[r2SCAN+U+rVV10] Mn3GeBr8 (R-3m): modulus of the germanium nuclear quadrupole coupling e²Qq/h = 3.41 MHz, highest-frequency Ge NQR line = 0.568 MHz
[DFT (r2SCAN)] ScIn(AsO4)2 (I-4m2): modulus of the indium nuclear quadrupole coupling e²Qq/h = 45.7 MHz, highest-frequency In NQR line = 7.61 MHz
[r2SCAN+rVV10] TaNbSe4 (P-6m2): modulus of the niobium nuclear quadrupole coupling e²Qq/h = 60.6 MHz, highest-frequency Nb NQR line = 10.1 MHz
[DFT (r2SCAN)] La2NiPtC (P4/mmm): modulus of the nickel nuclear quadrupole coupling e²Qq/h = 24.5 MHz, highest-frequency Ni NQR line = 12.2 MHz, C-site Vzz = -2.77 ×10²¹ V/m², quadrupole asymmetry parameter for carbon = 0.00
[r2SCAN+rVV10] C5H9NOS (P21/c): modulus of the nitrogen nuclear quadrupole coupling e²Qq/h = 3.51 MHz, highest-frequency N NQR line = 2.90 MHz, S-site Vzz = 20.8 ×10²¹ V/m², quadrupole asymmetry parameter for sulfur = 0.55, modulus of the sulfur nuclear quadrupole coupling e²Qq/h = 34.9 MHz, highest-frequency S NQR line = 18.3 MHz
[DFT (r2SCAN)] TlYZnS3 (Cmcm): modulus of the zinc nuclear quadrupole coupling e²Qq/h = 12.6 MHz, highest-frequency Zn NQR line = 3.78 MHz
[r2SCAN+U] Cu2AsO4 (I41/amd): modulus of the arsenic nuclear quadrupole coupling e²Qq/h = 6.08 MHz, highest-frequency As NQR line = 3.04 MHz, O-site Vzz = 14.5 ×10²¹ V/m², quadrupole asymmetry parameter for oxygen = 0.31, modulus of the oxygen nuclear quadrupole coupling e²Qq/h = 8.95 MHz, highest-frequency O NQR line = 2.64 MHz
[DFT (r2SCAN)] Rh2NiGe (Fmmm): modulus of the germanium nuclear quadrupole coupling e²Qq/h = 5.79 MHz, highest-frequency Ge NQR line = 0.952 MHz